Simulation summary

Ag$_{2}$Al$_{4}$BiCuO$_{12}$ in No. 47 by r2SCAN meta-GGA -> magnetic moment 0.00 μB/formula unit
FeCo2Rh in I-4m2 by DFT (PBEsol) (remark: another spin order may be lower) -> magnetic moment 5.89 μB/formula unit
AlCu$_{5}$Pd$_{4}$ in No. 2 by r2SCAN+rVV10 -> magnetic moment 0.00 μB/formula unit
Cu$_{2}$VW in No. 11 by r2SCAN meta-GGA (remark: the magnetic order is undecided) -> magnetic moment 0.00 μB/formula unit
CoFe$_{4}$Ni in No. 10 by DFT (PBEsol) (remark: another spin order may be lower) -> magnetic moment 12.85 μB/formula unit
GeNi$_{6}$V in No. 123 by r2SCAN meta-GGA -> magnetic moment 0.21 μB/formula unit
I$_{2}$Na$_{2}$SrTe in No. 139 by r2SCAN+rVV10 -> magnetic moment 0.00 μB/formula unit
Cl$_{6}$Cs$_{3}$In in No. 216 by r2SCAN meta-GGA -> magnetic moment 0.00 μB/formula unit
O$_{40}$PoSr$_{15}$W$_{8}$ in No. 1 by r2SCAN meta-GGA -> magnetic moment 0.00 μB/formula unit
Fe$_{3}$S$_{4}$ (iron(II,III) sulfide) in No. 12 by PBEsol+SOC -> magnetic moment 3.32 μB/formula unit
Li$_{2}$HfO$_{3}$ (lithium hafnate) in No. 15 by r2SCAN meta-GGA -> magnetic moment 0.00 μB/formula unit
CdCuO$_{7}$V$_{2}$ in No. 5 by DFT-LDA (remark: another spin order may be lower) -> magnetic moment 1.00 μB/formula unit
Ba$_{8}$Mn$_{13}$O$_{40}$Pd$_{3}$ in No. 10 by r2SCAN+U (remark: the magnetic order is undecided) -> magnetic moment 21.00 μB/formula unit
Cs$_{2}$F$_{4}$Pb in No. 139 by r2SCAN meta-GGA -> magnetic moment 0.00 μB/formula unit
NiAl5Si2P8 in I-4m2 by DFT (PBEsol) -> magnetic moment 0.00 μB/formula unit
Ir$_{2}$Rh$_{7}$ in No. 164 by vdW-DF-cx -> magnetic moment 0.00 μB/formula unit